Simulation summary

Within AM05, Ti6ZnAs2 (P-62m) is found to have a volume of the conventional unit cell (Z = 1) of 140.7 Å³ and a volume per atom of 15.64 Å³.
Within DFT-r2SCAN, LiZnI5 (C2) is found to have a unit-cell volume (Z = 2) of 630.3 Å³.